Computed values

Calculations on Re (0001) deposited on TaC (110) with r²SCAN+rVV10 yield a W_sep of 5.80 J/m², an adhesion energy W_ad (capped at twice the metal's surface energy) of 5.80 J/m², a wetting angle of 36 deg and an equilibrium interfacial distance d_0 of 2.07 angstrom. With r²SCAN+rVV10, we obtain for Pm-3m YPd3(100) on Pnnm InS(100) (remark: this method failed a lab check: work of separation) a W_sep of 1.80 J/m².